First-principles data

When MgAg$_{4}$Zn$_{4}$ in I4/mmm is calculated with r2SCAN, the electron–phonon coupling constant λ is 0.38, the share of the total EPC constant due to the three lowest-frequency phonon branches is 27 %, the superconducting T$_{c}$ is 0.12 K, the T$_{c}$^aniso is 0.15 K, the McMillan superconducting critical temperature is 0.14 K and the Tc (Allen-Dynes) is 0.14 K.